Computed values

Task: estimate the r2SCAN meta-GGA result for Sr2NiGa7 (P-4m2).
Answer: reflectivity at 450 nm 54 %, reflectivity at 550 nm 60 %, reflectivity at 633 nm 60 % and reflectivity at 650 nm 59 %

Task: estimate the r2SCAN meta-GGA result for P1 Se3 Zr3 (P2_1/m).
Answer: reflectivity at 450 nm 36 %, reflectivity at 550 nm 38 %, reflectivity at 633 nm 41 % and reflectivity at 650 nm 42 %

Q: What does r2SCAN meta-GGA give for Ir1 Ti4 Zn1 (P4/mmm)?
A: The reflectivity at 450 nm is 54 %, the reflectivity at 550 nm is 59 %, the reflectivity at 633 nm is 60 % and the reflectivity at 650 nm is 60 %.

Task: estimate the r2SCAN meta-GGA result for Cu6 Ga1 Sn1 (P-6m2).
Answer: reflectivity at 450 nm 53 %, reflectivity at 550 nm 48 %, reflectivity at 633 nm 49 % and reflectivity at 650 nm 62 %

Q: What does r2SCAN meta-GGA give for Ca3 In1 Pt2 (Immm)?
A: The reflectivity at 450 nm is 46 %, the reflectivity at 550 nm is 48 %, the reflectivity at 633 nm is 47 % and the reflectivity at 650 nm is 47 %.

Q: What does r2SCAN meta-GGA give for Au8 Cu2 Zn3 (Cmmm)?
A: The reflectivity at 450 nm is 68 %, the reflectivity at 550 nm is 75 %, the reflectivity at 633 nm is 82 % and the reflectivity at 650 nm is 82 %.

Task: estimate the r2SCAN meta-GGA result for HoFe2Si2 (I4/mmm).
Answer: reflectivity at 450 nm 39 %, reflectivity at 550 nm 46 %, reflectivity at 633 nm 47 % and reflectivity at 650 nm 47 %

Q: What does r2SCAN meta-GGA give for In3 Mg1 Pd4 (I4/mmm)?
A: The reflectivity at 450 nm is 35 %, the reflectivity at 550 nm is 41 %, the reflectivity at 633 nm is 74 % and the reflectivity at 650 nm is 79 %.

Task: estimate the r2SCAN meta-GGA result for Ni1 Y2 Zn16 (R3m).
Answer: reflectivity at 450 nm 61 %, reflectivity at 550 nm 54 %, reflectivity at 633 nm 58 % and reflectivity at 650 nm 58 %

Q: What does r2SCAN meta-GGA give for La3 Mg1 Pt8 (R3m)?
A: The reflectivity at 450 nm is 52 %, the reflectivity at 550 nm is 55 %, the reflectivity at 633 nm is 52 % and the reflectivity at 650 nm is 52 %.

Task: estimate the r2SCAN meta-GGA result for LaMn2Al2C (P4/mmm).
Answer: reflectivity at 450 nm 48 %, reflectivity at 550 nm 48 %, reflectivity at 633 nm 53 % and reflectivity at 650 nm 55 %

Task: estimate the r2SCAN meta-GGA result for F12 Hg4 Rb3 (Im-3).
Answer: reflectivity at 450 nm 4 %, reflectivity at 550 nm 3 %, reflectivity at 633 nm 2 % and reflectivity at 650 nm 1 %